At the r2SCAN+U level, monoclinic Ba$_2$MnTaO$_6$ (space group C2/c) shows an effective mass of electrons in the [10−1] direction of 0.37 mₑ, an effective mass of electrons in the [101] direction of 6.2 mₑ and an electron m* (∥ b) of 6.4 mₑ. According to r2SCAN+rVV10, monoclinic TiSiTe$_6$ (space group C2/m) has an electron m* (∥ b) of 0.28 mₑ, an effective mass m$_n$* for electrons 12° away from the c axis of 0.34 mₑ and a CB effective mass m$_e$* at 12° from the a* direction of 1.7 mₑ. At the r2SCAN+rVV10 level, orthorhombic PrFe(CN)$_6$·4H$_2$O (space group Cmcm) shows an electron effective mass m$_e$* along the a direction of 2.8 mₑ and an electron m* (∥ b) of 11 mₑ. At the r2SCAN+rVV10 level, orthorhombic C$_{10}$H$_8$N$_6$Se$_2$Zn (space group Cmce) shows an electron effective mass m$_e$* along the a direction of 0.94 mₑ, an electron effective mass m$_e$* along the c direction of 3.4 mₑ and an electron m* (∥ b) of 6.1 mₑ. According to r2SCAN+rVV10, triclinic C$_{13}$H$_{13}$BrF$_3$NO$_5$ (space group P-1) has a CB effective mass m$_e$* at 25° from the a* direction of 6.0 mₑ and an effective electron mass at 3° to the [10−1] direction of 7.0 mₑ. According to r²SCAN, SrZrF6 (space group Cmme) has an electron effective mass m$_e$* along the a direction of 7.0 mₑ, an electron m* (∥ b) of 7.6 mₑ and an electron effective mass m$_e$* along the c direction of 40 mₑ. At the r2SCAN+rVV10 level, orthorhombic SrCaZnSbAs (space group Cmc2$_1$) shows an electron effective mass m$_e$* along the a direction of 0.14 mₑ, an electron effective mass m$_e$* along the c direction of 0.47 mₑ and an electron m* (∥ b) of 1.1 mₑ. At the r2SCAN+U level, GaAl2VO6 (space group R3) shows a m$_e$* (∥ ab) of 18 mₑ. At the r²SCAN level, Na2BeB2O5 (space group C2/c) shows an effective mass of electrons in the [101] direction of 0.46 mₑ, an effective electron mass at 24° to the [10−1] direction of 0.58 mₑ and an electron m* (∥ b) of 0.70 mₑ. At the r²SCAN level, rhombohedral Ca$_2$Pt$_3$O$_8$ (space group R-3m) shows a m$_e$* (∥ ab) of 1.8 mₑ and an electron effective mass m$_e$* along the c direction of 1.6 mₑ. According to r²SCAN, monoclinic Ba(BrO$_3$)$_2$·H$_2$O (space group C2/c) has an effective mass m$_n$* for electrons 16° away from the c axis of 0.83 mₑ, a CB effective mass m$_e$* at 16° from the a* direction of 1.5 mₑ and an electron m* (∥ b) of 14 mₑ. At the r²SCAN level, Ba2V2O7 (space group P-1) shows a CB effective mass m$_e$* at 10° from the a* direction of 37 mₑ. According to r²SCAN, rhombohedral Ti$_3$Sb$_2$(PO$_4$)$_6$ (space group R3) has an electron effective mass m$_e$* along the c direction of 41 mₑ. At the r2SCAN+rVV10 level, Cs2U3Se8 (space group C2/m) shows an electron m* (∥ b) of 0.26 mₑ. At the r²SCAN level, orthorhombic Y$_3$AlO$_6$ (space group Cmc2$_1$) shows an electron effective mass m$_e$* along the a direction of 0.62 mₑ, an electron m* (∥ b) of 1.1 mₑ and an electron effective mass m$_e$* along the c direction of 1.8 mₑ. At the r2SCAN+rVV10 level, triclinic C$_9$H$_9$ClCuN$_5$ (space group P-1) shows an effective electron mass at 14° to the [1−10] direction of 1.8 mₑ, an effective electron mass at 16° to the [110] direction of 3.1 mₑ and an electron m* at 7° relative to the a–b plane normal of 9.5 mₑ.